| Compound | Symmetry | Method | Result |
|---|---|---|---|
| CuLuS2 | #62 | r2SCAN+rVV10 | unit-cell volume 310.6 Å³; number of formula units Z 4 |
| Rh2CoFe5 | #139 | PET-OMat-S (machine-learned potential) | unit-cell volume (Z = 2) 202.5 Å³ |
| SnAg2BaS4 | #23 | r²SCAN | unit-cell volume (Z = 2) 406.6 Å³ |
| TeAsBr | #186 | r2SCAN+D3(BJ) | unit-cell volume 172.4 Å³; number of atoms in the cell 6 |
| ZrTaSi2 | P4/mmm | PBE | unit-cell volume 72.79 Å³; number of formula units Z 1 |
| SnGeO4 | Cmmm | rigid-ion Morse (force field) | unit-cell volume 127.6 Å³; number of formula units Z 2 |
| Co2Ru3Si5 | #166 | MACE-MPA-0 (machine-learned potential) | unit-cell volume (hexagonal axes, Z = 3) 358.5 Å³ |
| TlLi4SbO6 | #5 | r²SCAN | unit-cell volume (Z = 2) 251.8 Å³ |
| Ag2RhMg3 | #164 | r²SCAN | unit-cell volume (12 atoms) 200.6 Å³; volume per atom 16.72 Å³ |
| GaInSe | #164 | r2SCAN+rVV10 | unit-cell volume (Z = 2) 155.2 Å³ |
| Hf2GeSiO8 | P-4m2 | WC | unit-cell volume (12 atoms) 142.7 Å³ |
| double perovskite TaAlSr2O6 | - | r²SCAN | unit-cell volume 472.4 Å³; number of formula units Z 4 |
| Ga2S2Se | #109 | r2SCAN-L | unit-cell volume (Z = 4) 496.9 Å³ |
| K2AgAuTe2 | P-6m2 | LAK | unit-cell volume 198.4 Å³; number of formula units Z 1 |
| YH2S2I | #11 | r2SCAN+D4 | unit-cell volume 249.8 Å³; number of atoms in the cell 12 |
| HgSbAs | R3m | r2SCAN+rVV10 | unit-cell volume (hexagonal axes) 258.5 Å³; number of atoms in the cell 9 |
| alpha-Th2Fe7 | P63/mmc | r²SCAN | unit-cell volume 575.3 Å³; number of formula units Z 4; volume per atom 15.98 Å³ |
| CuLiS | #129 | r²SCAN | unit-cell volume (Z = 2) 83.64 Å³ |
| ZrSc2Ba3O9 | #164 | r²SCAN | unit-cell volume (Z = 1) 221.5 Å³ |
| chalcopyrite GaCuTe2 | - | r²SCAN | unit-cell volume (Z = 4) 437.2 Å³; volume per atom 27.33 Å³ |
| ordered In0.5Ga0.5AlO3 | #1 | r²SCAN | unit-cell volume 107.8 Å³; number of atoms in the cell 10 |
| Na5Mn6Pd12O36 | P2/m | r2SCAN+U | unit-cell volume (Z = 1) 796.5 Å³ |
| BiSc3O6 | Ia-3 | r²SCAN | unit-cell volume 1050 Å³; number of atoms in the cell 80; volume per atom 13.12 Å³ |
| PrPtCd4 | Cmcm | r²SCAN | unit-cell volume (24 atoms) 555.8 Å³; volume per atom 23.16 Å³ |
| La3CaTe4 | #65 | PBEsol | unit-cell volume (16 atoms) 515.5 Å³; volume per atom 32.22 Å³ |
| WRuCN | #109 | HSE06 | unit-cell volume 167.8 Å³; number of formula units Z 4; volume per atom 10.49 Å³ |
| LiEuMo2O8 | P2/c | r²SCAN | unit-cell volume 299.0 Å³; number of formula units Z 2; volume per atom 12.46 Å³ |
| BiMgK | #129 | PBEsol | unit-cell volume 198.1 Å³; number of formula units Z 2; volume per atom 33.01 Å³ |
| MgGeO3 | R32 | r²SCAN | unit-cell volume (hexagonal axes, 30 atoms) 287.9 Å³; volume per atom 9.598 Å³ |
| Al2ZnW | #139 | r²SCAN | unit-cell volume (8 atoms) 116.7 Å³ |
| Cr2GeO6 | #136 | r²SCAN | unit-cell volume (18 atoms) 169.0 Å³; volume per atom 9.390 Å³ |
| InHg2RbSe4 | #23 | PET-MAD-S 1.6+D3(BJ) (machine-learned potential) | unit-cell volume 502.5 Å³; number of formula units Z 2 |